Computed values

Calculations on KO12TaW3 in R-3 with DFT-HSE06 yield a mass per unit volume of 5.84 g/cm³ and a formation energy ΔEcp relative to the most competing phases of 10 meV per atom. Calculations on CuNiZr4 in Cmmm with DFT-PBEsol yield a lowest zone-center optical phonon frequency (negative if imaginary) of 61.49 cm^-1. With r2SCAN+rVV10, we obtain for ordered Tl3Te1.5S0.5 in C2/m a plasma energy of 0.51 eV, a Fermi-surface rms average of vF of 3.15 ×10⁵ m/s, a resistivity–mean free path product (ρλ) of 670 ×10⁻¹⁶ Ω m², a lowest Drude plasma frequency of 0.41 eV, a maximum Drude plasma frequency of 0.56 eV and a ρλ along the most favorable axis of 552 ×10⁻¹⁶ Ω m². Calculations on GeSSc6Te4 in C2/m with DFT-HSE06 yield a calculated E_gap of 0.00 eV. Calculations on CuInAl in P4/nmm with DFT-r2SCAN yield an average volume per atom of 18.1 Å3/atom. Calculations on Ac2Te6Tl3Y in C2/m (-1% biaxial strain in the (010) plane) with MACE-MPA-0 (machine-learned potential) yield an average volume per atom of 38.6 Å3/atom. Calculations on C6H15ClN2O in P21 with r2SCAN + SOC yield a valence-band spin splitting of 0.00 meV and a conduction-band spin splitting of 0.00 meV. With HSE06 + SOC, we obtain for free holes in PMCA copper zinc tin sulfide a Seebeck coefficient at 600 K and a carrier concentration of 1e+18 cm⁻³ of 670 μV/K, a Seebeck coefficient at 600 K and a carrier concentration of 1e+19 cm⁻³ of 472 μV/K, a Seebeck coefficient at 600 K and a carrier concentration of 1e+20 cm⁻³ of 280 μV/K and a Seebeck coefficient at 600 K and a carrier concentration of 1e+21 cm⁻³ of 119 μV/K.